Simulation summary

We ran r2SCAN+U, at the ground state's structure on beta-YPS (C2/m, no. 12) and found that its estimated energy separation from the Ce³⁺ 5d state to the conduction band minimum is 0.69 eV.
We ran r2SCAN+U+rVV10 on CsRb2WCl8 (P-1) and found that its energy above the ground-state hull is 86 meV per atom and its ρ_calc is 3.46 g cm⁻³.
We ran r2SCAN on the (101) surface of Lu₂MoO₆ (lutetium molybdenum oxide) (I4̄2m, no. 121) (LuO-terminated, with O beneath) and found that its outward relaxation of surface Lu atoms relative to the slab center is -0.49 Å and its outward relaxation of surface O atoms relative to the slab center is 0.00 Å.
When HfNb5Mn4Ru2 (Imm2) (middle pair) is calculated with PET-OMat-S (machine-learned potential), the energy change ΔE on forming the pair from isolated defects is -0.282 eV.
When Mg-site Li (Li(Mg)) in Ga₂Mg₂SeS₄ (P3̄m1, no. 164) is calculated with r2SCAN+rVV10 with HSE06 band edges, the acceptor ionization energy (0/-) is 0.16 eV and the E_CBM - E(0/-) is 1.18 eV.
We ran r2SCAN on AuInGeS3 (Cmcm) and found that its m*_DOS (electrons) is 0.33 m_e, its effective density of states for electrons at room temperature is 4.8e+18 cm^-3, its energy separation between the two lowest conduction bands is 0.08 eV, its valence-band hole effective mass is 0.52 m_e, its hole DOS effective mass is 0.98 m_e and its hole effective density of states (Nv) at room temperature is 2.4e+19 cm^-3.
We ran HSE06 + spin-orbit coupling on p-type conduction in Rh₅Sc₂GeB₂ (P4/mbm, no. 127) and found that its thermoelectric power (TEP) at 600 K with doping of 1e+18 per cubic centimetre is -21 μV K⁻¹, its thermoelectric power (TEP) at 600 K with doping of 1e+19 per cubic centimetre is -21 μV K⁻¹, its thermoelectric power (TEP) at 600 K with doping of 1e+20 per cubic centimetre is -21 μV K⁻¹ and its thermoelectric power (TEP) at 600 K with doping of 1e+21 per cubic centimetre is -21 μV K⁻¹.
We ran HSE06 + spin-orbit coupling on p-type conduction in Li₄UO₅ (lithium uranium oxide) (I4/m, no. 87) and found that its thermoelectric power (TEP) at room temperature with doping of 1e+18 per cubic centimetre is 656 μV K⁻¹, its thermoelectric power (TEP) at room temperature with doping of 1e+19 per cubic centimetre is 459 μV K⁻¹, its thermoelectric power (TEP) at room temperature with doping of 1e+20 per cubic centimetre is 274 μV K⁻¹ and its thermoelectric power (TEP) at room temperature with doping of 1e+21 per cubic centimetre is 139 μV K⁻¹.
We ran PBEsol on InGa2N3 (P3m1) and found that its wavenumber of the lowest-lying optical phonon at the Brillouin zone centre (negative if imaginary) is 54.70 cm^-1.
When the La-Ru-Au compound La₄RuAu (C2/c, no. 15) is calculated with r2SCAN (remark: metallic, and in good metals electrons carry most of the heat), the B/G is 2.67, the longitudinal wave velocity is 2.76 km s⁻¹, the transverse wave speed cT is 1.38 km s⁻¹, the average acoustic velocity is 1.55 km s⁻¹, the Debye temperature is 148 K and the κ_min is 0.32 W/(m·K).
We ran r2SCAN on NaSr₂PuO₆ (sodium strontium plutonium oxide) (P2₁/c, no. 14) (temperature: 600 K) and found that its 100 × F_cubic/F_harmonic at classical thermal displacements is 19, its Γ_4ph as a percentage of Γ_total for heat-carrying phonons is 18 and its tunnelling contribution as a percentage of thermal conductivity is 31.
We ran r2SCAN on the Y-Cu-Al compound Y₂CuAl₃ (Cm, no. 8) and found that its E_form is -0.50 eV/atom.